Compound	Symmetry	System	Theory	Remark	Result
Ba3Sr4O7	#71	La(Ba), crystallographic site 2a located at 0, 0, 0	r2SCAN with HSE06 band edges	further charges may be stable	E(+/0) - E_VBM 3.85 eV; E_CBM - E(+/0) 0.00 eV
rock-salt barium monoxide	#225	N(O), at the defect's most favorable μ limit	r2SCAN with HSE06 band edges	-	defect formation energy ΔHD,q (q = 0, EF = EV) 1.24 eV; defect formation energy ΔHD,q (q = -1, EF = EV) 3.44 eV
chalcopyrite CuBSe2	I-42d	-	r2SCAN	-	bulk-to-shear modulus ratio 1.80; vl 5.46 km/s; transverse sound velocity 3.08 km/s; average acoustic velocity 3.43 km/s; Debye temperature (ΘD) 398 K; minimum lattice contribution to the thermal conductivity 0.98 W/m-K
EuPd2As2	#139	-	r2SCAN	-	ρ_calc 8.85 g/cm^3
Mg2TeSe	#129	(2,2) superlattice	PET-OMAD-S+D3(BJ) (machine-learned potential)	-	bulk modulus 58 GPa
NaAgAl2O4	Pc	-	derived from HSE06, and from the study of self-trapping (r2SCAN+rVV10, with the carrier's self-interaction removed), with any spin-orbit correction	-	computed energy gap, corrected for any spin-orbit coupling, minus the depth of the self-trapped hole (STH) state measured from the VBM 1.55 eV
tetrafluorosilane	#217	-	HSE06+BSE	-	binding energy E_bind of the lowest momentum-direct exciton 3.705 eV; EX (lowest bright state) 8.142 eV; refractive index n at 589 nm with electron-hole interaction 1.349
Pb3Pa2Se8	#12	-	r2SCAN+rVV10	-	m*_DOS (electrons) 7.2 mₑ; 300 K effective density of conduction-band states NC 4.8e+20 cm^-3; gap to the next-higher conduction band 0.05 eV; hole effective mass mh* 0.92 mₑ; valence-band density-of-states effective mass 1.5 mₑ; effective valence band density of states (300 K) 4.5e+19 cm^-3
SrAg2SiS4	I222	self-trapped hole	r2SCAN	no self-trapped carrier was found	self-trapping energy 0.00 eV
orthorhombic silicon phosphide	-	T/K = 600	r2SCAN+rVV10	-	median group velocity of heat-carrying phonons along the direction of lowest thermal conductivity 1.7 km/s; median relaxation time of heat-carrying phonons along the lowest-κ direction 46 ps
amorphous In–Ga–Zn–O (14.3 at.% In, 14.3 at.% Ga, 14.3 at.% Zn and 57.1 at.% O)	-	As(Ga), averaged over sites	HSE06	this method failed its lab check; a learned potential made the glass; only 3 of 6 sites gave a value	effective on-site correlation energy U at charge 0 2.41 eV
Ca3Cu2Zn2As4	#164	Vac(Cu), at the defect's most favorable μ limit	r2SCAN with HSE06 band edges	Its formation energy is below zero at every Fermi level, so either the crystal takes up this defect in bulk, or a competing phase that would limit it isn't listed	defect formation energy ΔHD,q (q = 0, EF = EV) -0.11 eV; defect formation energy ΔHD,q (q = -1, EF = EV) -0.10 eV
MnPd2Ga	#225	-	PBEsol+DMFT	-	largest lasting magnetic moment of any d shell in the paramagnetic regime 3.937 Bohr magnetons; largest instantaneous d-shell moment m_inst 4.026 Bohr magnetons
zinc thioaluminate	#227	n-type carriers	HSE06 + spin-orbit coupling	-	maximum power factor divided by relaxation time at 300 K 8.1 ×10¹⁰ W/(m K² s); maximum power factor divided by relaxation time at 600 K 24 ×10¹⁰ W/(m K² s); maximum power factor divided by relaxation time at 900 K 49 ×10¹⁰ W/(m K² s)
Ba3La4S9	#146	-	SevenNet-l3i5 (machine-learned potential)	-	isotropic shear modulus μ (Hill approximation) 15.07 GPa; Hill-averaged Young's modulus 40.77 GPa; C11 64.49 GPa; C12 42.27 GPa; C13 30.57 GPa; C33 79.26 GPa
Sc3Pd2Cu	P-3m1	-	r2SCAN	-	reflectivity at 450 nm 24 %; reflectivity at 550 nm 39 %; reflectivity at 633 nm 57 %; reflectivity at 650 nm 60 %
HgBe3I8	#9	-	r2SCAN	-	E_form -0.6 eV/atom
As2TeSe2	#12	-	rev-vdW-DF2	-	interchain Eb 413 meV/Å; single-chain energy per unit length above the bulk ground state 418 meV/Å
BaNiO2	#152	120° magnetically ordered state	HSE06	-	net spin moment 0.0 μB per atom
Rb2InSb2	#12	-	r2SCAN+rVV10	-	real part of the relative permittivity at 633 nm 10; imaginary part of the dielectric constant at a wavelength of 633 nm 8.2
gallium monoiodide	#139	-	r2SCAN+rVV10	-	mean net atomic charge of Ga from Bader analysis 0.53 e; mean net atomic charge of I from Bader analysis -0.53 e
CaAl9ZrO15(BO3)	P63/m	at 600 K	r2SCAN	-	median mean free path of heat-carrying phonons 9.8 nm; median vg of heat-carrying phonons 4.5 km/s; median phonon lifetime (heat-carrying modes) 2.3 ps
Ti2NiIr2AuAl2	#115	-	r2SCAN	-	reflectivity at 450 nm 50 %; reflectivity at 550 nm 50 %; reflectivity at 633 nm 55 %; reflectivity at 650 nm 56 %
Mg2PtAl	#194	-	HISS	-	computed energy gap 0.0 eV